With r²SCAN, we obtain for AlMgLi$_{5}$Si [R3m] a magnetic moment per formula unit of 0.00 μB. With r2SCAN+rVV10, we obtain for GdInI [P-3m1] a total spin moment of 0.00 μB per formula unit. With r²SCAN, we obtain for TaZnO$_{3}$ [P$\bar{1}$] a net moment of 0.00 μB/formula unit. Calculations on Mn4Ni7Ge6 [Im-3m] with r²SCAN (remark: the magnetic order is undecided) yield a magnetic moment of 0.00 μB/formula unit.